With HSE06, we obtain for the Sn–Be complex (Sn_In–Be_In) in InP a net spin magnetic moment ms at defect charge 0 of 0 Bohr magnetons.
With HSE06, we obtain for an As-for-Si substitution (As_Si) in alpha-quartz SiO2 a net spin magnetic moment ms at defect charge +1 of 0 Bohr magnetons and a net spin magnetic moment ms at defect charge -1 of 0 Bohr magnetons.